Crystal  Symmetry  Case  Method  Result  experimental value
TaMo3As4  P-6m2  +2% strain applied along the [0001] axis  DFT-PBE  V/N 16.8 Å³ per atom  -
rock-salt calcium monosulfide  -  (111) biaxial strain, ε∥ = +1.6%, ε⊥ = 0  GLLB-SC  calculated band-gap energy 4.61 eV  unstrained CaS (Fm-3m): band gap = 4.41 eV
bromine(I) chloride  C2/m  -  r²SCAN+rVV10  V/N 28.2 Å³ per atom  -
Mn2VSbO6  P21/c  -  r²SCAN+U  E_form -2.04 eV atom⁻¹  -